Compound; Symmetry; Theory; Remark; Result
Al8AsPSb6; Amm2, #38; r2SCAN; -; "unit-cell volume 875.9 Å³; number of formula units Z 2"
InZrF7; P21; r²SCAN+rVV10; -; "cell volume 246.8 Å³; number of atoms in the cell 18"
half-Heusler NiErSb; -; PET-OMat-S (machine-learned potential); -; volume of the unit cell (Z = 4) 251.1 Å³
GaIn2P2As; P3m1, #156; PBEsol; -; "unit cell volume (Z = 2) 293.9 Å³; volume per atom 24.49 Å³"
V2TiW3C6; P3m1, #156; r2SCAN; -; "volume of the conventional unit cell 118.4 Å³; number of atoms in the cell 12; volume per atom 9.869 Å³"
AlY; Cmcm, #63; HSE06; doubtful: it relaxed to a cell whose proportions differ from the given one's by over 8%; "conventional cell volume 200.3 Å³; number of formula units Z 4"
HgCd2STe2; I-4m2, #119; SG4; -; conventional cell volume (12 atoms) 371.1 Å³
platinous sulfide (PtS); P42/mmc, #131; optB88-vdW; -; "unit cell volume 76.58 Å³; number of atoms in the cell 4"
V6O11; P-1; r²SCAN+U; -; volume of the conventional unit cell (Z = 2) 344.1 Å³
β-Pd3Mg; Pm-3m, #221; PBE; -; "cell volume V 63.49 Å³; number of formula units Z 1"
CdCuW2O8; P2; PET-OMAD-S (machine-learned potential); -; "unit cell volume 140.3 Å³; number of formula units Z 1"
strontium dihydride (SrH2); P4/nmm, #129; HSE06; -; "unit cell volume 91.08 Å³; number of formula units Z 2; volume per atom 15.18 Å³"
SnTaZrS6; Cm, #8; r²SCAN+D3(BJ); -; "unit cell volume 394.6 Å³; number of atoms in the cell 18"
SnMgAg2Te4; I-4, #82; r2SCAN; -; conventional cell volume (Z = 2) 538.4 Å³
Ti9Fe21O40; P1, #1; r²SCAN+U; -; "volume of the conventional unit cell (70 atoms) 775.6 Å³; volume per atom 11.08 Å³"
AlZn3Pt4; I4/mmm, #139; PBEsol; -; "unit cell volume 224.2 Å³; number of formula units Z 2"
In6P2As3Sb; Pmm2, #25; SCAN+rVV10; -; volume of the conventional unit cell (Z = 1) 336.7 Å³
HgAsSe3; C2/m; vdW-DF-cx; doubtful; unit cell volume (20 atoms) 515.0 Å³
V2O5·3H2O; P1, #1; r²SCAN+rVV10; -; "cell volume V (48 atoms) 487.2 Å³; volume per atom 10.15 Å³"
Al2Ag2Se3S; C2, #5; optPBE-vdW; -; volume of the conventional unit cell (16 atoms) 392.2 Å³
Zn7CdRh8Sb8; Fm-3m, #225; r²SCAN+rVV10; -; cell volume V (96 atoms) 1793 Å³
MoAl2O6; P42/mnm, #136; r2SCAN; -; "unit cell volume 172.6 Å³; number of formula units Z 2; volume per atom 9.590 Å³"
PbZn3CdO6; R3m, #160; PBEsol; -; "volume of the unit cell (hexagonal axes, 33 atoms) 432.1 Å³; volume per atom 13.09 Å³"
GaAl2In2Sb4As; Imm2, #44; PBEsol; -; "unit cell volume 596.9 Å³; number of atoms in the cell 20"